First-principles data

r2SCAN+rVV10 run on PbSO4 (space group Cmcm) finished: unit cell volume (24 atoms) = 357.8 Å³